r2SCAN+rVV10 run on titanium monosilicide (210)/silver hexafluoroantimonate (100) junction (remark: this method failed a lab check: work of separation) finished: work of separation = 1.03 J/m²